Simulation summary

* triclinic KZn2(HPO4)(PO4) (space group No. 2): DFT (r2SCAN) modulus of elasticity in shear 17.1 GPa, Young's modulus E 45.4 GPa, Poisson's ratio 0.33, density 3.00 g/cc, incompressibility K 44.1 GPa, universal elastic anisotropy index 0.57
* epsilon-Fe2N: DFT (r2SCAN) modulus of elasticity in shear 89 GPa, Young's modulus E 227 GPa
* orthorhombic Y4Ni3Ge (space group No. 25): DFT (r2SCAN) modulus of elasticity in shear 24.9 GPa, Young's modulus E 67.7 GPa, Poisson's ratio 0.36, density 5.99 g/cc, incompressibility K 79.7 GPa, universal elastic anisotropy index 0.55
* cubic Co4GeO8 (space group No. 216), treated as non-magnetic: DFT (r2SCAN) modulus of elasticity in shear 83.9 GPa, Young's modulus E 217 GPa
* ScHfZnIn (space group P4mm): DFT (r2SCAN) modulus of elasticity in shear 42.6 GPa, Young's modulus E 111 GPa, Poisson's ratio 0.30, density 8.44 g/cc, incompressibility K 93.7 GPa, universal elastic anisotropy index 2.2
* triclinic Mo2Sn30Ge15Si15Bi2 (space group No. 1): DFT (r2SCAN) modulus of elasticity in shear 24 GPa, Young's modulus E 64 GPa
* tetragonal ScZr2Ni9 (space group No. 123): DFT (r2SCAN) modulus of elasticity in shear 86.7 GPa, Young's modulus E 224 GPa, Poisson's ratio 0.29, density 8.27 g/cc, incompressibility K 178 GPa, universal elastic anisotropy index 0.32
* monoclinic ordered SiSe0.5S1.5 (space group No. 8): r2SCAN+rVV10 modulus of elasticity in shear 7.3 GPa, Young's modulus E 18.9 GPa, Poisson's ratio 0.30, density 2.52 g/cc, incompressibility K 11.8 GPa, universal elastic anisotropy index 32
* cubic Pb7SnTe8 (space group No. 225): r2SCAN+rVV10 modulus of elasticity in shear 28.0 GPa, Young's modulus E 69.5 GPa, Poisson's ratio 0.24, density 7.93 g/cc, incompressibility K 45.0 GPa, universal elastic anisotropy index 2.6
* orthorhombic ZrPt (space group No. 63): DFT (r2SCAN) modulus of elasticity in shear 59 GPa, Young's modulus E 159 GPa
* tetragonal Nb11Tc6H (space group No. 119): DFT (r2SCAN) modulus of elasticity in shear 91 GPa, Young's modulus E 241 GPa
* orthorhombic CaRh2O4 (space group No. 62): DFT (r2SCAN) modulus of elasticity in shear 87.7 GPa, Young's modulus E 230 GPa, Poisson's ratio 0.31, density 6.79 g/cc, incompressibility K 202 GPa, universal elastic anisotropy index 0.24
* monoclinic BaMnB2O5 (space group No. 14): r2SCAN+U modulus of elasticity in shear 34.2 GPa, Young's modulus E 89.3 GPa, Poisson's ratio 0.31, density 4.17 g/cc, incompressibility K 73.8 GPa, universal elastic anisotropy index 0.55
* Ba3Ti4Ta4O21 (space group C2/c): DFT (r2SCAN) modulus of elasticity in shear 85.6 GPa, Young's modulus E 216 GPa, Poisson's ratio 0.26, density 6.60 g/cc, incompressibility K 151 GPa, universal elastic anisotropy index 0.07
* rhombohedral ordered Zr0.25Ti0.75N (space group No. 166): DFT (r2SCAN) modulus of elasticity in shear 183 GPa, Young's modulus E 451 GPa
* cubic ScCuAuGa (space group No. 216): DFT (r2SCAN) modulus of elasticity in shear 19.8 GPa, Young's modulus E 56.2 GPa, Poisson's ratio 0.42, density 9.65 g/cc, incompressibility K 121 GPa, universal elastic anisotropy index 4.5
* orthorhombic Ir2PdZn8 (space group No. 71): DFT (r2SCAN) modulus of elasticity in shear 33.1 GPa, Young's modulus E 92.0 GPa, Poisson's ratio 0.39, density 10.7 g/cc, incompressibility K 137 GPa, universal elastic anisotropy index 2.9
* triclinic Zn2B2O5 (space group No. 2): DFT (r2SCAN) modulus of elasticity in shear 44.7 GPa, Young's modulus E 121 GPa, Poisson's ratio 0.35, density 4.45 g/cc, incompressibility K 122 GPa, universal elastic anisotropy index 2.2
* monoclinic Pt3Ge2Si2 (space group No. 12): DFT (r2SCAN) modulus of elasticity in shear 62.6 GPa, Young's modulus E 166 GPa, Poisson's ratio 0.32, density 11.2 g/cc, incompressibility K 156 GPa, universal elastic anisotropy index 0.48
* cubic MnRh2Ir2Ga3 (space group No. 216): DFT (r2SCAN) modulus of elasticity in shear 97 GPa, Young's modulus E 254 GPa
* orthorhombic Li4CaB10O16(OH)4 (space group No. 30): DFT (r2SCAN) modulus of elasticity in shear 42.3 GPa, Young's modulus E 105 GPa, Poisson's ratio 0.24, density 2.44 g/cc, incompressibility K 65.4 GPa, universal elastic anisotropy index 1.0
* cubic Sc4C3 (space group No. 220): r2SCAN+rVV10 modulus of elasticity in shear 74 GPa, Young's modulus E 185 GPa
* tetragonal CrFePd4 (space group No. 123): DFT (r2SCAN) modulus of elasticity in shear 65.6 GPa, Young's modulus E 174 GPa, Poisson's ratio 0.33, density 10.3 g/cc, incompressibility K 167 GPa, universal elastic anisotropy index 0.80
* rhombohedral Rb2Nb6VCl18 (space group No. 148): r2SCAN+U modulus of elasticity in shear 19.7 GPa, Young's modulus E 48.2 GPa, Poisson's ratio 0.23, density 3.75 g/cc, incompressibility K 28.9 GPa, universal elastic anisotropy index 0.26